Calculated properties

C14H15Cl2N3Zn (No. 2) was studied in r²SCAN+rVV10 shifted to the HSE06 gap, where its long-wavelength refractive index equals 2.01, its high-frequency dielectric constant equals 4.05, its long-wavelength Δn equals 0.955, its refractive-index anisotropy at 589 nm equals 3.734, its energy at which direct absorption first reaches 1 per micrometre equals 1.97 eV and its calculated absorption onset energy minus bandgap equals 0.00 eV.
Within hybrid DFT (HSE06), Sr2YCu2GaO7 (No. 46) is found to have a maximum absolute site-projected moment within Cu spheres of 0.68 μ_B.